Rb3BiO3 [P213, cubic]
functional: DFT (r2SCAN)
modulus of elasticity in shear: 8.7 GPa
Young's modulus: 22.7 GPa
Poisson's ratio (μ): 0.30
theoretical density: 5.03 g cm⁻³
bulk modulus −V(∂P/∂V): 19.4 GPa
universal anisotropy: 0.15

alpha-lithium nitride, -1.2% equibiaxial strain in (0001)
functional: DFT (PBEsol)
strain along the (0001) plane normal: 0.114 %

Sr2Al3Sn [R-3m]
functional: DFT (r2SCAN)
abs. cross section per particle volume (small sphere in water, 400–700 nm): 17 μm²/μm³
abs. cross section per particle volume (small sphere in water, 700–1350 nm): 4.3 μm²/μm³

Pd3Au3Zn2 [P-62m, hexagonal]
functional: DFT (r2SCAN)
Drude plasma energy ħΩ_p: 6.38 eV
rms electron group velocity at E_F: 9.50 ×10⁵ m/s
bulk resistivity × electron mean free path: 11.9 ×10⁻¹⁶ Ω m²
lowest free-carrier plasma energy: 6.27 eV
maximum plasma frequency: 6.58 eV
best-axis ρλ: 10.5 ×10⁻¹⁶ Ω m²